r2SCAN predicts that MgLa2Al (space group P4/mmm, no. 123) has an E_f of -0.3 eV per atom.
HSE06 gives RbPBr6 (space group C2/m) (-1.5% biaxial strain in the (001) plane) a maximum distance from Br to its first-shell neighbors of 2.360 Å and a lattice strain Δd/d_0 of the (001) planes of 0.626 %.
r2SCAN gives Ga2SnF8 (space group P-3m1) a modulus of elasticity in shear of 16.6 GPa, an elastic modulus (E) of 46.3 GPa, a Poisson's ratio of 0.39, a crystallographic density D_x of 4.33 g/cc, an inverse volume compressibility of 69.2 GPa and a universal anisotropy index A^U of 9.1.
r2SCAN predicts that Sr2Cu2ZnO2S2 (space group I4/mmm, no. 139) has a vibrational free energy at 50 K of 36 meV/atom, a vibrational free energy at 100 K of 32 meV/atom, a vibrational free energy at 200 K of 13 meV/atom, a vibrational free energy at 298 K of -15 meV/atom, a vibrational free energy at 600 K of -146 meV/atom and a vibrational free energy at 1000 K of -377 meV/atom.